Simulation summary

Ca2Ti3O8 [C2/m], Ca_i | r²SCAN with HSE06 band edges (remark: further charges may be stable) | emission FWHM at 300 K for hole capture in charge state +1: 0.63 eV
La4RuAg [C2/c] | r²SCAN | EFG Vzz (Ru): -8.83 ×10²¹ V/m² | EFG asymmetry parameter η at the Ru site: 0.54 | Ru NQCC (absolute value): 98.2 MHz | frequency of the uppermost Ru NQR line: 28.0 MHz | EFG Vzz (Ag): -2.15 ×10²¹ V/m² | EFG asymmetry parameter η at the Ag site: 0.92
MgSnN2 [Pna21], temperature: 300, grain: 1 | Boltzmann equation in the hybrid HSE06 | HSE06-BTE ⟨κl⟩ at 300 K: 46.67 W/(m K) | HSE06 Boltzmann-transport lattice thermal conductivity κl along the poorest-conducting direction at 300 K: 44.82 W/(m K) | κL anisotropy (max/min) at 300 K from the HSE06 phonon BTE: 1.09 | mean relative phonon linewidth at 300 K (BTE, HSE06): 0.36 % | fractional contribution of the wave-like channel to κph at T = 300 K (BTE, HSE06 force constants): 0.20 % | direction-averaged κL for 1 nm grains at 300 K from the HSE06 phonon BTE: 0.859 W/(m K)
SrAuGe3 [I4mm] | r²SCAN | D(EF) with spin-orbit interaction: 0.25 per eV per atom
Sr2AgZn5 [Cmcm] | r²SCAN | volume per atom: 21.9 A^3/atom
Cs3Tm3PuS8 [R-3m] | r²SCAN+rVV10 | Pu spin moment magnitude (with SOC, without 4f moments): 3.84 μB | total spin moment without the 4f contribution (with SOC): 3.85 μB per formula unit
BaSnS3 [Pnma] | r²SCAN+rVV10 | heat of formation: -1.37 eV/atom
La3Ni7B2 [R-3m] | r²SCAN | small-sphere absorption in water over the 400–700 nm range: 13 μm²/μm³ | small-sphere absorption in water over the 700–1350 nm range: 4.4 μm²/μm³
Hf2Rh6C [Fm-3m] | r²SCAN | elastic tensor component C11: 365 GPa | elastic tensor component C12: 191 GPa | elastic tensor component C44: 127 GPa
VO(PO4) [P42/mbc] | r²SCAN | distance to the convex hull: 11 meV atom⁻¹ | atomisation energy per atom: 5.60 eV/atom | ρ: 3.01 g/cc
cadmium phosphite (CdHPO3) [R-3] | r²SCAN | B/G: 2.80 | P-wave velocity VP: 4.81 km s⁻¹ | vt: 2.37 km s⁻¹ | average speed of sound: 2.66 km s⁻¹ | Debye temperature θD: 342 K | glass limit of κ_lat: 0.99 W/(m K)
SrCaV2O6 [Pmc2_1] | r²SCAN+U | elastic tensor component C44: 109 GPa | elastic tensor component C55: 109 GPa | elastic tensor component C66: 91.7 GPa